1. MoSi2-type PdTi2: r2SCAN+rVV10 net magnetic moment 0.00 μB/formula unit
2. tetragonal GaRuLaN [P4/nmm, no. 129]: GGA-PBEsol net magnetic moment per formula unit 0.00 μB
3. monoclinic PuAcN2I [P2_1/m, no. 11]: r2SCAN+rVV10 net moment 0.00 μB/formula unit
4. orthorhombic VLu2O5 [Cmcm, no. 63]: r2SCAN+U magnetic moment 0.00 μB per formula unit
5. tetragonal Zn2Ag3Fe3 [P4/mmm, no. 123]: r²SCAN (remark: the magnetic order is undecided) total magnetic moment 0.00 μB per formula unit
6. ZrIr [Pm-3m]: BEEF-vdW net moment 0.00 μB per formula unit
7. Ruddlesden-Popper bilayer calcium ruthenate: r²SCAN (remark: the magnetic order is undecided) total magnetic moment 4.00 μB/formula unit
8. orthorhombic Ni5Fe [Cmmm, no. 65]: GGA-PBEsol magnetic moment per formula unit 5.85 μB
9. kyawthuite (bismuth antimonate): r2SCAN+rVV10 total magnetic moment 0.00 μB/formula unit
10. monoclinic Pd3CoLa6 [P2_1/c, no. 14]: r²SCAN total spin moment 0.00 μB per formula unit
11. triclinic Bi5NaO8 [P-1, no. 2]: r²SCAN total magnetic moment 0.00 μB per formula unit
12. monoclinic MgBiF7 [C2/c, no. 15]: r²SCAN total magnetic moment 0.00 μB/formula unit
13. tetragonal GaTiY2N [P4/mmm, no. 123]: r²SCAN magnetic moment 1.71 μB per formula unit
14. CoSn2Si2 [P-3m1]: r²SCAN total magnetic moment 0.00 μB per formula unit
15. trigonal Tc2TiO6 [P-31m, no. 162]: r²SCAN total magnetic moment 0.00 μB per formula unit
16. double perovskite IrCaSr2O6: HSE06 (remark: not the ground state) net moment 3.0 μB per formula unit
17. orthorhombic InPd4Si [Pmc2_1, no. 26]: r²SCAN magnetic moment 0.00 μB/formula unit
18. FeB [Cmcm]: r²SCAN magnetic moment per formula unit 1.9 μB
19. trigonal CrZrAs2 [P-3m1, no. 164]: r²SCAN magnetic moment per formula unit 0.00 μB
20. Ni2Pt6Al [C2/m]: r²SCAN net magnetic moment per formula unit 2.6 μB
21. AcGeSb [Cmcm]: r2SCAN+rVV10 magnetic moment 0.00 μB per formula unit
22. rhombohedral AgPd2Cs [R-3m, no. 166]: r²SCAN total magnetic moment 0.00 μB per formula unit
23. rhombohedral BiNi6Sc12 [R-3, no. 148]: r²SCAN magnetic moment 0.00 μB per formula unit
24. monoclinic Cu5TlSe3 [P2_1/m, no. 11]: GGA-PBEsol net moment 0.00 μB/formula unit
25. orthorhombic Ru2EuC2 [Fddd, no. 70]: r²SCAN net magnetic moment 6.89 μB/formula unit
26. monoclinic CuPt3Pd3Co4Fe [Pm, no. 6]: HSE06 (remark: doubtful: the cell isn't fully relaxed; another spin order may be lower) total magnetic moment per formula unit 14.58 μB
27. Ni(HNO3)(NO3)2 [Pc]: r2SCAN+U+rVV10 (remark: the magnetic order is undecided) total magnetic moment 2.00 μB/formula unit
28. Gd2N [P-3m1]: r²SCAN net magnetic moment per formula unit 0.00 μB
29. trigonal SnAl2ZnO5 [P-3, no. 147]: r2SCAN+rVV10 magnetic moment 0.00 μB/formula unit
30. hexagonal Cr3B5 [P-62m, no. 189]: r²SCAN total magnetic moment 0.00 μB per formula unit
31. Mn2P2S3Se3 [Cm]: LDA net moment per formula unit 0.00 μB
32. Ba2SrSbN [Cmcm]: r2SCAN+rVV10 net moment 0.00 μB/formula unit